Calculated properties

Compound; Space group; Method; Result
manganese tetrafluoride; Pnma, no. 62; r²SCAN+U+rVV10; hole mass (along b) 7.0 m_e
Sr2HoPaBi4; P2/m, no. 10; r²SCAN+rVV10; "hole mass (along b) 0.35 m_e; hole mass (at 6° from [101]) 0.40 m_e; hole mass (at 4° from [10−1]) 2.4 m_e"
Rb3La2BiSe6; C2/m, no. 12; r²SCAN+rVV10; "hole mass (along b) 1.6 m_e; hole mass (at 3° from a) 1.6 m_e; hole mass (at 3° from the normal to the ab plane) 15 m_e"
CsBaMnO4; Pnma, no. 62; r²SCAN+U; "hole mass (along b) 3.6 m_e; hole mass (along a) 9.8 m_e; hole mass (along c) 16 m_e"
Na2NpSnSe4; P2/m, no. 10; r²SCAN+rVV10; "hole mass (at 4° from the normal to the ab plane) 0.39 m_e; hole mass (along b) 1.7 m_e; hole mass (at 4° from a) 4.2 m_e"
KPu2Cl7; Cmmm, no. 65; r²SCAN+rVV10; hole mass (along b) 22 m_e
C9H14N3O10S3Tb; P-1, no. 2; r²SCAN+rVV10; "hole mass (at 20° from [110]) 3.7 m_e; hole mass (at 20° from a) 19 m_e"
SrSc2Se4; Pnma, no. 62; r²SCAN+rVV10; "hole mass (along a) 0.28 m_e; hole mass (along c) 1.1 m_e; hole mass (along b) 1.9 m_e"
CsRbKSb; P-3m1, no. 164; r²SCAN+rVV10; "hole mass (in the ab plane) 2.3 m_e; hole mass (along c) 3.8 m_e"
SrCa3Ge2; Pmc2_1, no. 26; r²SCAN; "hole mass (along c) 0.25 m_e; hole mass (along a) 2.0 m_e; hole mass (along b) 3.5 m_e"
InSiS3; P-31m; r²SCAN+rVV10; "hole mass (in the ab plane) 2.4 m_e; hole mass (along c) 0.65 m_e"
NdOsO4; Pna2_1, no. 33; r²SCAN; "hole mass (along c) 3.1 m_e; hole mass (along b) 4.2 m_e; hole mass (along a) 14 m_e"
AgVCl6; R-3, no. 148; r²SCAN; "hole mass (in the ab plane) 2.2 m_e; hole mass (along c) 2.7 m_e"
Tl2LaYSe4; P2/m; r²SCAN+rVV10; "hole mass (normal to the ab plane) 0.21 m_e; hole mass (along a) 0.47 m_e; hole mass (along b) 0.47 m_e"
C18H18OSi; P2_1, no. 4; r²SCAN+rVV10; "hole mass (along b) 6.0 m_e; hole mass (normal to the bc plane) 7.4 m_e; hole mass (along c) 16 m_e"
NH4ZnBr3; P1, no. 1; r²SCAN+rVV10; "hole mass (at 21° from a) 2.0 m_e; hole mass (at 15° from [1−10]) 10 m_e"